SnMo2ReS8 (P-6m2) was studied in revPBE, where its net magnetisation per formula unit equals 0.40 Bohr magnetons.